First-principles data

Formula  Symmetry  Case  Theory  Volume [Å³/atom]
GdxBi1−xVO4 (x = 0.125)  #141  disordered solid solution  DFT (r2SCAN)  14